formula & symmetry & theory & result \\
\hline
Ag$_2$Al$_2$STe$_2$Se & #5 & HSE06 & conventional cell volume (16 atoms) 428.7 Å³; volume per atom 26.79 Å³ \\
alpha-NaFeO2-type SrHfN2 & R-3m & PET-MAD-S 1.6 (machine-learned potential) & conventional cell volume (hexagonal axes) 169.8 Å³; number of formula units Z 3 \\
KTl$_2$BSe$_3$ & #11 & r2SCAN & conventional cell volume 402.5 Å³; number of atoms in the cell 14 \\
La$_2$ZrV$_2$N$_6$ & #68 & r2SCAN & conventional cell volume 561.9 Å³; number of atoms in the cell 44 \\
rock-salt EuS & - & PET-OMATPES (a learned potential that was trained on r2SCAN), at its own relaxed structure and not DFT's & conventional cell volume (Z = 4) 201.0 Å³ \\
MgZnSeTe & #25 & PET-OMat-S (machine-learned potential) & conventional cell volume 114.1 Å³; number of formula units Z 1 \\
Sc$_2$CuAg & #123 & r2SCAN & conventional cell volume 74.08 Å³; number of atoms in the cell 4 \\
TiVC$_2$ & #194 & MACE-MPA-0 (machine-learned potential) & conventional cell volume (8 atoms) 75.77 Å³ \\
CdTiN$_2$ & #156 & PBEsol & conventional cell volume (4 atoms) 47.49 Å³ \\
La$_4$NiIn$_3$ & #25 & HSE06 & conventional cell volume 243.1 Å³; number of formula units Z 1; volume per atom 30.39 Å³ \\
ordered ZnSe$_{0.75}$S$_{0.25}$ & #215 & r2SCAN+rVV10 & conventional cell volume (8 atoms) 173.0 Å³ \\
La$_2$Ru$_2$SiGe & #74 & PBEsol & conventional cell volume (24 atoms) 506.4 Å³ \\
TaW$_2$C$_3$ & #6 & r2SCAN & conventional cell volume (Z = 1) 64.81 Å³ \\
YScN$_2$ & #166 & LDA & conventional cell volume (hexagonal axes, 12 atoms) 148.9 Å³; volume per atom 12.41 Å³ \\
SnGeSTe & #6 & r2SCAN+rVV10 & conventional cell volume 212.2 Å³; number of formula units Z 2 \\
LiCuCoF$_6$ & #7 & r2SCAN+U & conventional cell volume 249.1 Å³; number of atoms in the cell 18 \\
Cu$_2$TiO$_3$ & #12 & HSE06 & conventional cell volume 298.8 Å³; number of formula units Z 4 \\
InBNP & R3m & r2SCAN+D3(BJ) & conventional cell volume (hexagonal axes) 165.1 Å³; number of atoms in the cell 12 \\
HfZrTi$_2$O$_8$ & #21 & SevenNet-l3i5 (machine-learned potential) & conventional cell volume 315.2 Å³; number of atoms in the cell 24 \\
Zr$_3$Mn$_3$Sn$_2$ & #187 & MACE-MPA-0 (machine-learned potential) & conventional cell volume 156.3 Å³; number of formula units Z 1; volume per atom 19.53 Å³ \\
InGaSc$_2$N$_4$ & #111 & SevenNet-l3i5+D3(BJ) (machine-learned potential) & conventional cell volume 110.8 Å³; number of atoms in the cell 8 \\
InSc$_3$O$_6$ & #8 & MACE-MPA-0 (machine-learned potential) & conventional cell volume (Z = 2) 253.7 Å³ \\
ordered MgSe$_{0.25}$Te$_{0.75}$ & #38 & r2SCAN & conventional cell volume (16 atoms) 507.1 Å³ \\
Sc$_2$HfInC & #123 & LDA & conventional cell volume 87.67 Å³; number of atoms in the cell 5 \\